DFT results

[GGA-PBEsol] HfNbGe [I4/mmm], (001) surface: work function = 3.34 eV
[r²SCAN] double perovskite Ba₂CaTeO₆: formation energy = -2.63 eV per atom
[r²SCAN] lanthanum cobalt silicide LaCo₂Si [R3̄m, No. 166]: log moment slope with log volume = 0.95, hydrostatic bulk modulus = 94.0 GPa
[r²SCAN] Sr2Ir3O8 [C2/m]: electrons per atom (filled shells, Ir 5d) = 6.7, band centre from the valence band top (filled shells, Ir 5d) = -3.38 eV, electrons per atom (filled shells, O 2p) = 5.0, band centre from the valence band top (filled shells, O 2p) = -4.60 eV
[r²SCAN] Cu₂PO₄ [P1̄, No. 2], absolute temperature 300 K: median speed (heat carriers along the worst direction) = 0.98 km/s
[r²SCAN] K₄EuSi₃O₉ [Ama2, No. 40]: energy above hull = 0.0 meV/atom, cohesive energy = 5.40 eV/atom, density = 3.43 g/cm³
[r²SCAN] francium manganese hydride Fr₃MnH₆ [Fm3̄m, No. 225]: states at Fermi level with spin-orbit coupling = 0.21 per eV per atom
[r²SCAN] zirconium cobalt ruthenium silicide ZrCoRuSi₂ [I4̄m2, No. 119]: interband ε2 (0.5 eV) = 48, interband ε2 (0.75 eV) = 33, interband ε2 (1 eV) = 20, interband ε2 (1.25 eV) = 23, interband ε2 (1.5 eV) = 21, interband ε2 (2 eV) = 16
[r²SCAN] Mn₂SiSe₄ olivine, absolute temperature 600 K: lattice thermal conductivity = 1.0 W/(m K), isotopically pure lattice thermal conductivity = 1.0 W/(m K), lattice thermal conductivity in 100 nm grains = 0.90 W/(m K), lattice thermal diffusivity = 0.58 mm²/s, isochoric heat capacity = 1.77 MJ/(m³ K), heat capacity weighted anharmonic linewidth percent of frequency = 6.0
[revTPSS] Al5N2P2As [I-4m2]: density of states within about 0.2 eV of the Fermi level = 0.065 states/eV per atom
[MACE-MPA-0 (machine-learned potential)] vanadium ruthenium gallium silicide V₂Ru₄GaSi [P4₂/mmc, No. 131]: elastic constant C44 = 119.2 GPa, highest zone-centre vibration of the computed cell = 322.1 cm⁻¹, energy of mixing from VRu2Ga and VRu2Si in the P42/mmc structure = 0.166 meV/atom, Poisson's ratio (Hill average) = 0.308, longitudinal speed of sound in a polycrystal = 6.667 km/s, transverse speed of sound in a polycrystal = 3.510 km/s
[r2SCAN+rVV10] rubidium thallium rhodium chloride RbTlRhCl₆ [P312, No. 149]: magnetic moment = 0.00 μB per atom
[WC] La-Cu-Zn compound La₄CuZn [P4/mmm, No. 123]: density of states within about 0.2 eV of the Fermi level = 1.249 states/eV per atom
[GGA-PBEsol] CuMnNiGeO₆ [R3, No. 146] (remark: not the ground state): density of states within about 0.4 eV of the Fermi level = 0.431 states/eV per atom, spin polarisation near the Fermi level = 52.61 %, largest spin moment on one atom = 2.372 μB
[r²SCAN] potassium zinc tin germanide K₄Zn₂SnGe [Amm2, No. 38]: shear modulus = 8.8 GPa, Young's modulus = 22.6 GPa, Poisson ratio = 0.28, density = 2.98 g/cm³, hydrostatic bulk modulus = 17.0 GPa, universal anisotropy index = 2.2
[SevenNet-l3i5 (machine-learned potential)] Ir-Ni compound IrNi₄ [I4/mmm, No. 139]: lowest optical phonon at the zone centre (negative if imaginary) = 83.41 cm⁻¹
[HSE] Ge₂AlTaO₆ [R3̄m, No. 166]: transverse speed of sound in a polycrystal = 3.737 km/s, elastic Debye temperature = 541.8 K
[GGA-PBEsol] ordered AlAs₀.₅Sb₀.₅ [P4̄m2, No. 115]: bulk modulus = 62 GPa
[r²SCAN] Sc4RhPd2Au [R-3m]: plasma frequency = 5.47 eV, rms Fermi velocity = 5.95 ×10⁵ m/s, resistivity times mean free path = 10.4 ×10⁻¹⁶ Ω m², lowest plasma frequency = 5.38 eV, highest plasma frequency = 5.51 eV, resistivity times mean free path along best axis = 10.2 ×10⁻¹⁶ Ω m²
[HSE06 + spin-orbit coupling] Mg₃Si₉B₃₆C [R3m, No. 160], mobile holes (h⁺): highest power factor over relaxation time (300 K) = 12 ×10¹⁰ W/(m K² s), highest power factor over relaxation time (600 K) = 22 ×10¹⁰ W/(m K² s), highest power factor over relaxation time (900 K) = 33 ×10¹⁰ W/(m K² s)
[PET-MAD-S 1.6 (machine-learned potential)] Hf₄Al₂CF [P3̄m1, No. 164]: lowest optical phonon at the zone centre (negative if imaginary) = 51.61 cm⁻¹
[rev-vdW-DF2] Cd₆Zn₆S₉Te₂Se [P31m, No. 157]: electron effective mass = 0.11 electron masses
[LDA] Sr-Ir-In compound SrIrIn₂, slab model of the (001) surface, thickness ≈ 8 Å, Ga substituted for the outermost In: density of states within about 0.2 eV of the Fermi level = 0.456 states/eV per atom
[r²SCAN] LiSbO₃ [Pnna, No. 52]: field gradient Vzz (Li) = -0.126 ×10²¹ V/m², field gradient's asymmetry (Li) = 0.03, quadrupole coupling size (Li) = 0.122 MHz, highest NQR line (Li) = 0.061 MHz, field gradient Vzz (Sb) = -5.56 ×10²¹ V/m², field gradient's asymmetry (Sb) = 0.33